TiVC2 (space group Fd-3m)
functional: derived from the RPA on formation and cohesion (on PBEsol's orbitals)
heat of formation per weight by the RPA: 2.243 kJ/g